Simulation summary

MgCd3S2Se2 (R3m) by PET-OMAD-S (machine-learned potential) -> unit-cell volume (hexagonal axes) 620.7 Å³, number of formula units Z 3, volume per atom 25.86 Å³
ZrNi2Te3 (P21/m) by r2SCAN+D3(BJ) -> unit-cell volume (Z = 2) 282.4 Å³